Computed values

- Ba5Bi3 intermetallic in P63/mcm, (10-11) surface plane, terminated by Bi over half a layer of Ba and Ba: r2SCAN+rVV10 surface energy 0.7 J/m2
- aluminum tin oxide (AlSn15O32) in Fmmm, (010) surface plane: r2SCAN meta-GGA surface energy 1.3 J/m2